DFT results

| Crystal | Space group | Theory | Remark | Result |
|---|---|---|---|---|
| Sr2MnZrO6 | Fm-3m | r2SCAN+U | - | unit cell volume (Z = 4) 496.4 Å³; volume per atom 12.41 Å³ |
| Cs3RbAuI2Cl | Pm | r²SCAN | - | unit cell volume (Z = 1) 400.2 Å³ |
| WMo2S6 | Cm | PBE+D3(BJ) | - | unit cell volume (18 atoms) 310.2 Å³; volume per atom 17.23 Å³ |
| HfZrSe4 | P21/m | CHGNet 0.3.0+D3(BJ) (machine-learned potential) | doubtful: it relaxed to a cell whose proportions differ from the given one's by over 8% | cell volume 270.3 Å³; number of atoms in the cell 12 |
| cesium hexachlorotellurate(IV) | Fm-3m | DFT-LDA | - | cell volume 1019 Å³; number of formula units Z 4 |
| NbMo | Cmmm | SevenNet-0 (machine-learned potential) | - | unit cell volume 68.02 Å³; number of formula units Z 2; volume per atom 17.01 Å³ |
| Sc4AsTe3 | Pm-3m | r²SCAN | - | unit cell volume (Z = 1) 193.5 Å³ |
| Zr2BBr2 | R-3m | r2SCAN+rVV10 | - | cell volume V (hexagonal axes) 315.6 Å³; number of formula units Z 3 |
| Pb6SeTe5 | P-3m1 | GGA-PBEsol | - | volume of the conventional unit cell 389.7 Å³; number of atoms in the cell 12 |
| LaRh2O6 | P-31m | r²SCAN | - | cell volume V 120.0 Å³; number of formula units Z 1 |
| CsKLaBiTe4 | P2/m | AM05 | - | cell volume (8 atoms) 322.4 Å³ |
| ZrMoSe2Te2 | P3m1 | SCAN+rVV10 | - | volume of the unit cell 149.8 Å³; number of atoms in the cell 6 |
| hafnium(IV) oxide | P6222 | GGA-PBEsol | - | volume of the unit cell (Z = 3) 218.8 Å³; volume per atom 24.31 Å³ |
| MgZnO2 | Cm | GGA-PBEsol | - | cell volume V 189.6 Å³; number of formula units Z 4 |
| Li4La3Sn4 | Immm | r²SCAN | - | volume of the unit cell 554.8 Å³; number of formula units Z 2 |
| LiV4S8 | P63/mmc | GGA-PBEsol | - | conventional cell volume 431.3 Å³; number of formula units Z 2 |
| FeRuP | Pnma | r²SCAN | - | volume of the unit cell (12 atoms) 156.0 Å³ |
| InGa3N4 | P3m1 | MACE-MPA-0 (machine-learned potential) | - | volume of the unit cell 202.7 Å³; number of formula units Z 2 |
| HfW | Cmmm | r²SCAN | - | unit cell volume (Z = 2) 72.72 Å³; volume per atom 18.18 Å³ |
| Cd2HgZn3Te6 | P3m1 | MACE-MPA-0 (machine-learned potential) | - | unit cell volume 398.9 Å³; number of formula units Z 1 |
| MgHgS2 | P-4m2 | GGA-PBEsol | - | unit cell volume 95.56 Å³; number of formula units Z 1 |
| Ti5RuNb18O36 | P1 | r2SCAN+U | - | conventional cell volume 786.0 Å³; number of atoms in the cell 60; volume per atom 13.10 Å³ |
| CuZnO2 | C2/m | r²SCAN | - | volume of the conventional unit cell (8 atoms) 80.08 Å³ |
| BaPbW2O8 | I-4 | GGA-PBEsol | - | unit cell volume 377.7 Å³; number of atoms in the cell 24 |
| BaFeF4 | Cmc21 | DFT-LDA | - | unit cell volume (Z = 4) 337.0 Å³; volume per atom 14.04 Å³ |
| SnPbBi2O4Cl2 | Amm2 | r²SCAN | - | conventional cell volume 385.6 Å³; number of atoms in the cell 20 |
| SrMgZn3 | I-4m2 | GGA-PBEsol | - | unit cell volume 212.2 Å³; number of atoms in the cell 10; volume per atom 21.22 Å³ |
| Mg6TlGaN | F-43m | GGA-PBEsol | - | volume of the conventional unit cell 661.7 Å³; number of atoms in the cell 36 |
| RuRh8 | I4/mmm | r²SCAN | - | volume of the unit cell (Z = 2) 246.4 Å³ |
| molybdenum mononitride | Pm-3m | GGA-PBEsol | - | cell volume (Z = 3) 67.47 Å³ |
| SiSn | Fm-3m | WC | - | unit cell volume 174.2 Å³; number of atoms in the cell 8; volume per atom 21.77 Å³ |
| HfTa2Al4 | I4/mmm | r²SCAN | - | cell volume (14 atoms) 241.4 Å³ |